DFT results

Calculations on LaPdAu₃ (space group No. 11) with r²SCAN yield a reflectance (450 nm) of 48 %, a reflectance (550 nm) of 47 %, a reflectance (633 nm) of 49 % and a reflectance (650 nm) of 50 %.
Calculations on Be₂PN₃ (space group No. 36) with LDA yield a hole mass (harmonic mean over directions) of 0.931 m_e.
With HSE, we obtain for BeCd₄Se₅ (space group No. 82) a computed smallest direct gap of 1.943 eV and a hole mass (harmonic mean over directions) of 0.304 m_e.
Calculations on MgSe (space group R-3m) with r2SCAN+rVV10 yield an energy above hull of 146 meV/atom, a cohesive energy of 3.59 eV/atom and a density of 2.95 g/cm³. Experiment gives MgSe (cubic) a density of 4.2 g/cm³. Experiment gives MgSe (phase not stated) a cohesive energy of 662 kJ/mol (heats of formation).
With r²SCAN, we obtain for the (010) facet of brownmillerite-type Ca₂MnGaO₅ (space group No. 46) (terminated by a half-occupied layer of O over O) a tensile surface stress averaged over directions of 0.7 N/m.
Calculations on the TmTl(100)/Sr₂Si(001) interface, lattice match 2 with r2SCAN+rVV10 with HSE06 band edges (remark: this method failed a lab check: a barrier's change between two metals on one substrate; 4f levels left out) yield an electron barrier of 0.276 eV and a hole barrier of 0.515 eV.
Calculations on NiPt₂Sn₄ (space group No. 12) with r²SCAN yield a bulk modulus of 98 GPa.
Calculations on SrTe₃S₆ (space group No. 36) with r2SCAN+rVV10 yield a mean Bader basin volume (Sr) of 19.9 Å³, a mean Bader basin volume (Te) of 23.2 Å³ and a mean Bader basin volume (S) of 28.7 Å³.
Calculations on Mg₂RuSi₂ (space group No. 12) with r²SCAN yield an elastic constant (C46) of -0.1 GPa.
Calculations on C₁₂H₁₆N₂O₅ (space group No. 2) with r2SCAN+rVV10 yield a nearest neighbours (H–N) of 1.01 Å, a nearest neighbours (H–O) of 1.01 Å, a nearest neighbours (C–H) of 1.08 Å, a nearest neighbours (C–O) of 1.22 Å, a nearest neighbours (C–N) of 1.33 Å and a nearest neighbours (C–C) of 1.39 Å.
With HSE06, as a correction to r2SCAN+rVV10, we obtain for the (100) facet of spinel Y₂CdS₄ a surface ionisation energy by HSE06 of 6.29 eV and a surface electron affinity by HSE06 of 4.19 eV.
With MACE-MPA-0 (machine-learned potential), we obtain for Pb₂ZrHfO₆ (space group No. 99) (remark: without LO-TO splitting) a highest zone-center phonon of 736 cm-1.